triclinic K8ThMo6O24 (potassium thorium molybdenum oxide) [No. 2]; r²SCAN; volume of the conventional unit cell 1303 Å³; number of formula units Z 2
cubic Nb-Cu-Pb compound Nb12CuPb3 [No. 202]; rVV10; cell volume V 1229 Å³; number of formula units Z 4
tetragonal Mn3Ni9Ge4 (manganese nickel germanide) [No. 123]; GGA-PBE; unit cell volume (16 atoms) 190.7 Å³
rock-salt GaN; GFN1-xTB (tight binding); unit cell volume (8 atoms) 87.81 Å³
tetragonal Cd5S3Te2 [No. 119]; GGA-PBE; unit cell volume 596.7 Å³; number of formula units Z 2
rhombohedral RbLiBi2O6 (rubidium lithium bismuth oxide) [No. 146]; MACE-MPA-0 (machine-learned potential); conventional cell volume (hexagonal axes) 448.3 Å³; number of formula units Z 3
NbFeAs [P-62m]; GGA-PBEsol (remark: not the ground state); cell volume V 123.2 Å³; number of atoms in the cell 9
tetragonal Rb5CuO2Te [No. 123]; OFR2; volume of the unit cell 286.6 Å³; number of atoms in the cell 9
monoclinic Ag2In2GeSe6 [No. 9]; optB88-vdW; volume of the conventional unit cell 1186 Å³; number of atoms in the cell 44; volume per atom 26.95 Å³
orthorhombic Sr-Pt-In compound SrPt2In5 [No. 71]; r²SCAN; volume of the unit cell (Z = 2) 377.9 Å³
ZnSe2 [P-3m1]; DFT-LDA; unit cell volume 59.08 Å³; number of formula units Z 1
trigonal SnSi2 (tin silicide) [No. 156]; GFN1-xTB (tight binding); cell volume V (12 atoms) 304.9 Å³
cubic Zr-Ir-Co compound ZrIrCo4 [No. 216]; DFT-LDA; unit cell volume 291.0 Å³; number of atoms in the cell 24
CoNi14In7 [C2/m]; r²SCAN; unit cell volume (Z = 4) 1259 Å³; volume per atom 14.31 Å³
orthorhombic MoW3Ge8 (molybdenum tungsten germanide) [No. 71]; r²SCAN; unit cell volume 361.3 Å³; number of formula units Z 2; volume per atom 15.06 Å³
tetragonal Au-Ag-In compound Au9AgIn2 [No. 123]; r²SCAN; cell volume 217.3 Å³; number of atoms in the cell 12
rhombohedral Y2AlGaO6 (yttrium aluminum gallium oxide) [No. 148]; SevenNet-0 (machine-learned potential); volume of the conventional unit cell (hexagonal axes) 327.7 Å³; number of formula units Z 3; volume per atom 10.92 Å³
NaTaO3 [Cmcm]; r²SCAN; volume of the unit cell 470.8 Å³; number of atoms in the cell 40
CdSiP2 chalcopyrite; r²SCAN+D3(BJ); unit cell volume 334.8 Å³; number of formula units Z 4
monoclinic AgFe4F14 (silver iron fluoride) [No. 11]; r²SCAN+U; unit cell volume (38 atoms) 573.4 Å³; volume per atom 15.09 Å³
hexagonal Ge2Si [No. 189]; GGA-PBEsol; unit-cell volume (9 atoms) 157.5 Å³
Al3Ga4P6As [R3m]; r²SCAN; cell volume (hexagonal axes) 868.3 Å³; number of formula units Z 3; volume per atom 20.67 Å³
monoclinic Cs3ErF6 (cesium erbium fluoride) [No. 12]; r²SCAN; cell volume (20 atoms) 468.8 Å³; volume per atom 23.44 Å³
tetragonal Sr2Pd4CuP3 (strontium palladium copper phosphide) [No. 115]; r²SCAN; unit cell volume (Z = 1) 179.8 Å³
orthorhombic Mn-Fe-Co compound MnFe2Co2 [No. 44]; GGA-PBEsol (remark: doubtful); volume of the conventional unit cell (10 atoms) 102.4 Å³
monoclinic Li2YScI8 (lithium yttrium scandium iodide) [No. 12]; optB88-vdW; unit cell volume 874.1 Å³; number of atoms in the cell 24
CoSn2Si2 [C2/m]; r²SCAN; cell volume 370.9 Å³; number of formula units Z 4
B2 ScAg; DFT-LDA; cell volume V (2 atoms) 37.20 Å³; volume per atom 18.60 Å³
rhombohedral Sc4C2O [No. 166]; r²SCAN; volume of the conventional unit cell (hexagonal axes, 21 atoms) 305.3 Å³
TiS2 [Pca21]; PET-MAD-S 1.6 (machine-learned potential); unit-cell volume (12 atoms) 208.5 Å³
KSrI3 [P4/mbm]; GGA-PBE; volume of the unit cell 498.4 Å³; number of atoms in the cell 10
hcp Ru [No. 194]; AM05; conventional cell volume (2 atoms) 26.46 Å³